Calculated properties

RuCuGa2 in Cmme / r2SCAN / ruthenium electric field gradient (V_zz) -7.70 ×10²¹ V/m² / electric field gradient asymmetry η at the ruthenium nucleus 0.18 / abs(C_Q) for Ru 85.7 MHz / highest ν_NQR(Ru) 25.5 MHz / copper electric field gradient (V_zz) 1.89 ×10²¹ V/m² / electric field gradient asymmetry η at the copper nucleus 0.20
RbLiHfF6 in P-31c / r2SCAN / rubidium electric field gradient (V_zz) -3.69 ×10²¹ V/m² / electric field gradient asymmetry η at the rubidium nucleus 0.00 / abs(C_Q) for Rb 11.9 MHz / highest ν_NQR(Rb) 5.95 MHz / lithium electric field gradient (V_zz) -0.058 ×10²¹ V/m² / electric field gradient asymmetry η at the lithium nucleus 0.00
YZr2RhPt2Zn3 in Amm2 / r2SCAN / rhodium electric field gradient (V_zz) 2.34 ×10²¹ V/m²
Bi2Y3Te in Immm / r2SCAN+rVV10 / bismuth electric field gradient (V_zz) -2.13 ×10²¹ V/m² / electric field gradient asymmetry η at the bismuth nucleus 0.83 / abs(C_Q) for Bi 21.7 MHz / highest ν_NQR(Bi) 3.41 MHz / tellurium electric field gradient (V_zz) 1.96 ×10²¹ V/m² / electric field gradient asymmetry η at the tellurium nucleus 0.43
L12 PtNi3 in Pm-3m / r2SCAN / nickel electric field gradient (V_zz) 0.81 ×10²¹ V/m² / electric field gradient asymmetry η at the nickel nucleus 0.00 / abs(C_Q) for Ni 3.18 MHz / highest ν_NQR(Ni) 1.59 MHz / platinum electric field gradient (V_zz) 0.00 ×10²¹ V/m²
AgLaCaSe3 in P21/m / r2SCAN+rVV10 / silver electric field gradient (V_zz) 3.88 ×10²¹ V/m² / electric field gradient asymmetry η at the silver nucleus 0.10 / calcium electric field gradient (V_zz) -1.19 ×10²¹ V/m² / electric field gradient asymmetry η at the calcium nucleus 0.68 / abs(C_Q) for Ca 1.17 MHz / highest ν_NQR(Ca) 0.239 MHz
In2IrY5 in Pnma / r2SCAN / indium electric field gradient (V_zz) 12.9 ×10²¹ V/m² / electric field gradient asymmetry η at the indium nucleus 0.07 / abs(C_Q) for In 241 MHz / highest ν_NQR(In) 40.1 MHz
GaNiCu2S4 in I-42m / r2SCAN / copper electric field gradient (V_zz) 0.87 ×10²¹ V/m² / electric field gradient asymmetry η at the copper nucleus 0.67 / abs(C_Q) for Cu 4.65 MHz / highest ν_NQR(Cu) 2.49 MHz / nickel electric field gradient (V_zz) 4.64 ×10²¹ V/m² / electric field gradient asymmetry η at the nickel nucleus 0.66
ScYS in P3m1 / r2SCAN / sulfur electric field gradient (V_zz) 0.36 ×10²¹ V/m² / electric field gradient asymmetry η at the sulfur nucleus 0.00 / abs(C_Q) for S 0.604 MHz / highest ν_NQR(S) 0.302 MHz
Cs6H3IBr2 in C2/m / r2SCAN+rVV10 / iodine electric field gradient (V_zz) 3.57 ×10²¹ V/m² / electric field gradient asymmetry η at the iodine nucleus 0.37 / abs(C_Q) for I 59.4 MHz / highest ν_NQR(I) 17.4 MHz / bromine electric field gradient (V_zz) 2.18 ×10²¹ V/m² / electric field gradient asymmetry η at the bromine nucleus 0.15
Bi6InMg8 in R-3 / r2SCAN+rVV10 / indium electric field gradient (V_zz) 0.45 ×10²¹ V/m² / electric field gradient asymmetry η at the indium nucleus 0.00 / abs(C_Q) for In 8.45 MHz / highest ν_NQR(In) 1.41 MHz / bismuth electric field gradient (V_zz) 14.2 ×10²¹ V/m² / electric field gradient asymmetry η at the bismuth nucleus 0.80
Sn3InAu3 in R-3 / r2SCAN / indium electric field gradient (V_zz) 3.45 ×10²¹ V/m² / electric field gradient asymmetry η at the indium nucleus 0.00 / abs(C_Q) for In 64.4 MHz / highest ν_NQR(In) 10.7 MHz / tin electric field gradient (V_zz) 11.8 ×10²¹ V/m² / electric field gradient asymmetry η at the tin nucleus 0.55
InTlHf4C2 in P-6m2 / r2SCAN / thallium electric field gradient (V_zz) -63.5 ×10²¹ V/m² / electric field gradient asymmetry η at the thallium nucleus 0.00 / indium electric field gradient (V_zz) -26.1 ×10²¹ V/m² / electric field gradient asymmetry η at the indium nucleus 0.00 / abs(C_Q) for In 487 MHz / highest ν_NQR(In) 81.2 MHz
Sc3AsO7 in C2221 / r2SCAN / arsenic electric field gradient (V_zz) 8.34 ×10²¹ V/m² / electric field gradient asymmetry η at the arsenic nucleus 0.03 / abs(C_Q) for As 62.7 MHz / highest ν_NQR(As) 31.4 MHz
ZnPdCaSi2 in I-4m2 / r2SCAN / silicon electric field gradient (V_zz) 0.23 ×10²¹ V/m² / electric field gradient asymmetry η at the silicon nucleus 0.73
SnGa2Ba8 in C2/m / r2SCAN / gallium electric field gradient (V_zz) -4.15 ×10²¹ V/m² / electric field gradient asymmetry η at the gallium nucleus 0.74 / abs(C_Q) for Ga 17.2 MHz / highest ν_NQR(Ga) 9.34 MHz / tin electric field gradient (V_zz) 8.24 ×10²¹ V/m² / electric field gradient asymmetry η at the tin nucleus 0.92
SnZn2Ag8 in C2/m / r2SCAN / zinc electric field gradient (V_zz) 5.44 ×10²¹ V/m² / electric field gradient asymmetry η at the zinc nucleus 0.34 / abs(C_Q) for Zn 16.1 MHz / highest ν_NQR(Zn) 4.71 MHz / tin electric field gradient (V_zz) 8.60 ×10²¹ V/m² / electric field gradient asymmetry η at the tin nucleus 0.12
GaPtIrTi in I-4m2 / r2SCAN / titanium electric field gradient (V_zz) -1.60 ×10²¹ V/m² / electric field gradient asymmetry η at the titanium nucleus 0.00 / abs(C_Q) for Ti 9.56 MHz / highest ν_NQR(Ti) 2.05 MHz / gallium electric field gradient (V_zz) 1.96 ×10²¹ V/m² / electric field gradient asymmetry η at the gallium nucleus 0.00
K3AcSb2O6 in P-3m1 / r2SCAN / oxygen electric field gradient (V_zz) 6.77 ×10²¹ V/m² / electric field gradient asymmetry η at the oxygen nucleus 0.18 / abs(C_Q) for O 4.19 MHz / highest ν_NQR(O) 1.25 MHz
Ti4CoGa in P4/mcc / r2SCAN / titanium electric field gradient (V_zz) 3.30 ×10²¹ V/m² / electric field gradient asymmetry η at the titanium nucleus 0.12 / abs(C_Q) for Ti 19.7 MHz / highest ν_NQR(Ti) 4.22 MHz / cobalt electric field gradient (V_zz) -2.38 ×10²¹ V/m² / electric field gradient asymmetry η at the cobalt nucleus 0.00
Cu2EuBaSb2 in P-3m1 / r2SCAN+rVV10 / barium electric field gradient (V_zz) -4.62 ×10²¹ V/m² / electric field gradient asymmetry η at the barium nucleus 0.00 / abs(C_Q) for Ba 26.4 MHz / highest ν_NQR(Ba) 13.2 MHz / europium electric field gradient (V_zz) -0.54 ×10²¹ V/m² / electric field gradient asymmetry η at the europium nucleus 0.00
distorted infinite-layer FeCaO2 / r2SCAN+U / calcium electric field gradient (V_zz) 1.58 ×10²¹ V/m² / electric field gradient asymmetry η at the calcium nucleus 0.26 / abs(C_Q) for Ca 1.56 MHz / highest ν_NQR(Ca) 0.332 MHz / iron electric field gradient (V_zz) -0.65 ×10²¹ V/m² / electric field gradient asymmetry η at the iron nucleus 0.00
Ta4ZnSi in I422 / r2SCAN / tantalum electric field gradient (V_zz) -11.4 ×10²¹ V/m² / electric field gradient asymmetry η at the tantalum nucleus 0.54 / abs(C_Q) for Ta 876 MHz / highest ν_NQR(Ta) 182 MHz / zinc electric field gradient (V_zz) 5.77 ×10²¹ V/m² / electric field gradient asymmetry η at the zinc nucleus 0.00
Ga4Ag in Imma / r2SCAN / silver electric field gradient (V_zz) -2.36 ×10²¹ V/m² / electric field gradient asymmetry η at the silver nucleus 0.85
LaAcB2O6 in C2/c / r2SCAN / lanthanum electric field gradient (V_zz) -7.93 ×10²¹ V/m² / electric field gradient asymmetry η at the lanthanum nucleus 0.53 / abs(C_Q) for La 39.5 MHz / highest ν_NQR(La) 8.22 MHz / actinium electric field gradient (V_zz) 16.0 ×10²¹ V/m² / electric field gradient asymmetry η at the actinium nucleus 0.84
HgAg2GeSe2S2 in Fmm2 / r2SCAN+rVV10 / silver electric field gradient (V_zz) 5.79 ×10²¹ V/m² / electric field gradient asymmetry η at the silver nucleus 0.36 / electric field gradient asymmetry η at the germanium nucleus 0.38
SnNb3Ta4 in P4/mmm / r2SCAN / tantalum electric field gradient (V_zz) 9.67 ×10²¹ V/m² / electric field gradient asymmetry η at the tantalum nucleus 0.42 / abs(C_Q) for Ta 741 MHz / highest ν_NQR(Ta) 156 MHz / tin electric field gradient (V_zz) 1.89 ×10²¹ V/m² / electric field gradient asymmetry η at the tin nucleus 0.00
Co2BaB2 in I4/mmm / r2SCAN / barium electric field gradient (V_zz) -27.4 ×10²¹ V/m² / electric field gradient asymmetry η at the barium nucleus 0.00 / abs(C_Q) for Ba 156 MHz / highest ν_NQR(Ba) 78.2 MHz / cobalt electric field gradient (V_zz) 2.01 ×10²¹ V/m² / electric field gradient asymmetry η at the cobalt nucleus 0.00
LiH2SI in Pmma / r2SCAN+rVV10 / lithium electric field gradient (V_zz) -0.046 ×10²¹ V/m² / electric field gradient asymmetry η at the lithium nucleus 0.40 / abs(C_Q) for Li 0.044 MHz / highest ν_NQR(Li) 0.023 MHz / hydrogen electric field gradient (V_zz) 1.96 ×10²¹ V/m² / electric field gradient asymmetry η at the hydrogen nucleus 0.14
YNaCsCl5 in C2/c / r2SCAN+rVV10 / cesium electric field gradient (V_zz) -6.00 ×10²¹ V/m² / electric field gradient asymmetry η at the cesium nucleus 0.82 / abs(C_Q) for Cs 0.497 MHz / highest ν_NQR(Cs) 0.099 MHz / sodium electric field gradient (V_zz) 0.80 ×10²¹ V/m² / electric field gradient asymmetry η at the sodium nucleus 0.45
CoZnSr2O2S2 in P3m1 / r2SCAN / zinc electric field gradient (V_zz) -7.12 ×10²¹ V/m² / electric field gradient asymmetry η at the zinc nucleus 0.00 / abs(C_Q) for Zn 21.0 MHz / highest ν_NQR(Zn) 6.30 MHz / cobalt electric field gradient (V_zz) 2.83 ×10²¹ V/m² / electric field gradient asymmetry η at the cobalt nucleus 0.31
Co2Zr4AsP in Pm / r2SCAN / arsenic electric field gradient (V_zz) 1.25 ×10²¹ V/m² / electric field gradient asymmetry η at the arsenic nucleus 0.60 / abs(C_Q) for As 9.43 MHz / highest ν_NQR(As) 4.99 MHz / phosphorus electric field gradient (V_zz) 0.40 ×10²¹ V/m² / electric field gradient asymmetry η at the phosphorus nucleus 0.51